rhombohedral SrSn4(PO4)6 (space group R-3, no. 148) by DFT-r2SCAN => electron band mass 0.57 m₀
Ca2MgTe3 (space group P-3m1) by GLLB-SC => electron band mass 0.38 m₀
orthorhombic SeOI2 (space group Pmmn, no. 59) by rev-vdW-DF2 => electron band mass 0.26 m₀
tetragonal AuAlSiSe4 (space group I-4, no. 82) by v2-sregTM => electron band mass 0.20 m₀
trigonal yttrium titanium tantalum oxide (YTiTaO6) (space group P-31c, no. 163) by DFT-r2SCAN => electron band mass 5.60 m₀
monoclinic magnesium vanadium fluoride (MgVF6) (space group C2/m, no. 12) by r2SCAN+U => electron band mass 15.00 m₀
trigonal potassium thallium rhodium fluoride (KTlRhF6) (space group P312, no. 149) by DFT-r2SCAN => electron band mass 13.00 m₀
C20H14N2 (space group P-1), at 1 GPa by rVV10 => electron band mass 2.82 m₀
trigonal Ba2H2O2BrCl (space group P3m1, no. 156), 1/1 superlattice by optPBE-vdW => electron band mass 0.41 m₀
trigonal barium ruthenium oxide (BaRuO3) (space group P3m1, no. 156) by DFT-r2SCAN => electron band mass 2.40 m₀
tetragonal sodium thorium molybdenum oxide (Na4ThMo4O16) (space group I41/a, no. 88) by DFT-r2SCAN => electron band mass 4.00 m₀
triclinic yttrium oxide (YO2) (space group P-1, no. 2) by DFT-r2SCAN => electron band mass 5.10 m₀